First-principles data

NiAu2Zn3 (P4/mmm) by WC → cell volume V (6 atoms) 84.46 Å³